Calculated properties

Formula & Functional & Remark & Result \\
\hline
bilayer with BiITe on top of MoS$_{2}$ & r²SCAN+rVV10 with HSE06 band edges & this method failed a lab check: barrier for holes & valence band offset E$_{v}$(MoS$_{2}$) − E$_{v}$(BiITe) -0.406 eV \\
bilayer with PtS$_{2}$ on top of PtTe$_{2}$ & r²SCAN+rVV10 with HSE06 band edges & this method failed a lab check: barrier for holes & valence band offset E$_{v}$(PtTe$_{2}$) − E$_{v}$(PtS$_{2}$) 2.16 eV \\
bilayer with YOI on top of In2Se3-tet & r²SCAN+rVV10 with HSE06 band edges & this method failed a lab check: barrier for holes & valence band offset E$_{v}$(In$_{2}$Se$_{3}$-tet) − E$_{v}$(YOI) 1.36 eV \\